First-principles data

According to PBEsol + SOC, La2Rh2Au in Cmmm has a superconducting pairing gap of 0.50 meV, a relative spread of SC gap values of 92 %, a London penetration depth λL of 78 nm, a coherence length of 85 nm, a γ (with electron-phonon mass enhancement) of 15 mJ/(K² mol of formula units) and a DOS at EF summed over both spin channels of 0.73 per eV per atom.
According to r2SCAN, Nb2Ge in I4/mcm has a superconducting pairing gap of 0.82 meV, a relative spread of SC gap values of 78 %, a London penetration depth λL of 78 nm, a coherence length of 49 nm, a γ (with electron-phonon mass enhancement) of 8.1 mJ/(K² mol of formula units) and a DOS at EF summed over both spin channels of 0.67 per eV per atom.
According to r2SCAN, CaMg2Zn9 in R-3m has a superconducting pairing gap of 0.016 meV, a London penetration depth λL of 44 nm, a coherence length of 7400 nm, a γ (with electron-phonon mass enhancement) of 10 mJ/(K² mol of formula units), a DOS at EF summed over both spin channels of 0.27 per eV per atom and a plasma energy ħω_p of 5.2 eV.
According to PBEsol + SOC, BaAu5 in P6/mmm has a superconducting pairing gap of 0.058 meV, a London penetration depth λL of 54 nm, a coherence length of 1500 nm, a γ (with electron-phonon mass enhancement) of 9.4 mJ/(K² mol of formula units), a DOS at EF summed over both spin channels of 0.46 per eV per atom and a plasma energy ħω_p of 4.4 eV.
At the PBEsol + SOC level, Ta8Rh in I4/mmm shows a superconducting pairing gap of 0.11 meV, a London penetration depth λL of 47 nm, a coherence length of 620 nm, a γ (with electron-phonon mass enhancement) of 24 mJ/(K² mol of formula units), a DOS at EF summed over both spin channels of 0.78 per eV per atom and a plasma energy ħω_p of 5.1 eV.
According to r2SCAN, Y3Ni2Ga7 in Cmmm has a superconducting pairing gap of 0.14 meV, a relative spread of SC gap values of 60 %, a London penetration depth λL of 57 nm, a coherence length of 540 nm, a γ (with electron-phonon mass enhancement) of 19 mJ/(K² mol of formula units) and a DOS at EF summed over both spin channels of 0.45 per eV per atom.
At the PBEsol + SOC level, BaZn2Sn2 in P4/nmm shows a superconducting pairing gap of 0.035 meV, a London penetration depth λL of 52 nm, a coherence length of 3500 nm, a γ (with electron-phonon mass enhancement) of 4.7 mJ/(K² mol of formula units), a DOS at EF summed over both spin channels of 0.28 per eV per atom and a plasma energy ħω_p of 4.5 eV.
According to PBEsol + SOC, Ba2Sb in I4/mmm has a superconducting pairing gap of 0.39 meV, a relative spread of SC gap values of 150 %, a London penetration depth λL of 120 nm, a coherence length of 92 nm, a γ (with electron-phonon mass enhancement) of 9.9 mJ/(K² mol of formula units) and a DOS at EF summed over both spin channels of 0.79 per eV per atom.
According to r2SCAN, Ti4N5 in I4/m has a superconducting pairing gap of 2.2 meV, a relative spread of SC gap values of 120 %, a London penetration depth λL of 79 nm, a coherence length of 22 nm, a γ (with electron-phonon mass enhancement) of 9.4 mJ/(K² mol of formula units) and a DOS at EF summed over both spin channels of 0.22 per eV per atom.
According to r2SCAN, SnTa3S6 in P63/mcm has a superconducting pairing gap of 0.028 meV, a London penetration depth λL of 98 nm, a coherence length of 2300 nm, a γ (with electron-phonon mass enhancement) of 8.1 mJ/(K² mol of formula units), a DOS at EF summed over both spin channels of 0.25 per eV per atom and a plasma energy ħω_p of 2.4 eV.
According to PBEsol, Sc5Rh4Si10 in P4/mbm has a superconducting pairing gap of 0.91 meV, a relative spread of SC gap values of 77 %, a London penetration depth λL of 89 nm, a coherence length of 47 nm, a γ (with electron-phonon mass enhancement) of 33 mJ/(K² mol of formula units) and a DOS at EF summed over both spin channels of 0.41 per eV per atom.
According to r2SCAN, TaW in Cmmm has a superconducting pairing gap of 0.088 meV, a London penetration depth λL of 31 nm, a coherence length of 1200 nm, a γ (with electron-phonon mass enhancement) of 5.2 mJ/(K² mol of formula units), a DOS at EF summed over both spin channels of 0.76 per eV per atom and a plasma energy ħω_p of 7.8 eV.